Computed values

r2SCAN meta-GGA predicts that SnInSc6C2 (Fm-3m, No. 225) (remark: doubtful: it includes the strain energy of another functional's geometry) has a formation energy referenced to the Pm-3m phases of Sc3InC and Sc3SnC of -11.26 meV/atom.